Calculated properties

- P41212 SiO2(100) on R-3m RbLuS2(10-14): r2SCAN+rVV10 minimum distance across the interface d_min 2.09 Å
- Sr3Ga2O6 (I4/mmm): DD-r2SCANH with spin-orbit coupling theoretical energy gap 4.01 eV
- MgGe2O5 (P-1), (110) surface plane, top layer O, then O, O and O: DFT (r2SCAN) occupied surface-state energy relative to the VBM 0.52 eV, bulk CBM minus lowest unoccupied surface-state energy 0.18 eV, tensile surface stress τ averaged over in-plane directions 2.3 N/m
- Na2Se5 (C2/m): DFT (r2SCAN) volume 25.2 Å³/atom